DFT results

Crystal & Symmetry & Method & Result \\
\hline
AuSb2 & Fm-3m & LDA & unit cell volume 305.5 Å³; number of atoms in the cell 12 \\
tetragonal perovskite PbTiO$_{3}$ & - & GGA-PBEsol & unit cell volume (5 atoms) 63.55 Å³ \\
Cs$_{2}$NaSb$_{7}$ & P1 & HSEsol & cell volume V 418.4 Å³; number of atoms in the cell 10 \\
Sc$_{2}$In$_{3}$YN$_{6}$ & C2/m & GGA-PBEsol & volume of the unit cell 297.1 Å³; number of atoms in the cell 24 \\
Sn2Sc2Te5 & Cm & PET-MAD-S 1.6 (machine-learned potential) & unit cell volume (Z = 2) 572.5 Å³ \\
In$_{2}$TeSe & Cm & PBE+D3(BJ) & unit cell volume 767.9 Å³; number of formula units Z 6 \\
MoPI & P-6m2 & rev-vdW-DF2 & conventional cell volume (6 atoms) 145.9 Å³ \\
SiO$_{2}$ & P2$_{1}$/c & PET-OMAD-S (machine-learned potential) & unit-cell volume (48 atoms) 627.2 Å³ \\
Cd$_{2}$AsI & I-42d & LDA & unit cell volume 515.5 Å³; number of formula units Z 4 \\
Sr$_{2}$ZrTiO$_{6}$ & I4/m & PET-MAD-S 1.6 (machine-learned potential) & unit cell volume 257.6 Å³; number of formula units Z 2; volume per atom 12.88 Å³ \\
NbReS$_{4}$ & P-6m2 & rev-vdW-DF2 & cell volume V 110.2 Å³; number of formula units Z 1 \\
Mg$_{3}$Hg$_{2}$Cd & Pmma & r²SCAN & cell volume V 248.2 Å³; number of formula units Z 2 \\
fluorite CdF$_{2}$ & Fm-3m & GGA-PBE & conventional cell volume 164.6 Å³; number of atoms in the cell 12; volume per atom 13.71 Å³ \\
TaVMoO$_{8}$ & P1 & r²SCAN & volume of the unit cell (Z = 1) 146.8 Å³ \\
NbSi2C3 & I-4m2 & MS1 & conventional cell volume 140.3 Å³; number of formula units Z 2; volume per atom 11.69 Å³ \\
MgMnCu$_{4}$In$_{2}$ & P4/mmm & r²SCAN & unit cell volume 121.5 Å³; number of atoms in the cell 8 \\
KTl3CuCl5 & P-4m2 & r2SCAN+rVV10 & unit cell volume 506.4 Å³; number of formula units Z 2 \\
CdGaAsS & Pmn2$_{1}$ & r²SCAN & volume of the conventional unit cell (8 atoms) 191.3 Å³ \\
LiNiP & Pnma & GGA-PBE & volume of the conventional unit cell 150.3 Å³; number of atoms in the cell 12 \\
Mg$_{2}$V$_{3}$N$_{5}$ & P-1 & r²SCAN & unit-cell volume 367.2 Å³; number of atoms in the cell 40 \\
NaY$_{2}$AgSe$_{4}$ & P2/m & r²SCAN & unit cell volume 198.5 Å³; number of formula units Z 1; volume per atom 24.81 Å³ \\
HfSnS$_{2}$Te$_{2}$ & P2/m & r2SCAN+D3(BJ) & volume of the conventional unit cell 164.9 Å³; number of atoms in the cell 6 \\
AlBN2 & P-4m2 & revPBE & unit cell volume (4 atoms) 32.89 Å³; volume per atom 8.222 Å³ \\
Ag3AuCu2Sn2 & Amm2 & r²SCAN & unit-cell volume 278.9 Å³; number of formula units Z 2 \\